Simulation summary

1. AgSrAsS4 (I-4): DFT-HSE06 unit-cell volume (14 atoms) 416.3 Å³
2. sodium bismuth sulfide (NaBiS2) (R-3m): SevenNet-l3i5 (machine-learned potential) unit cell volume (hexagonal axes) 293.0 Å³, number of formula units Z 3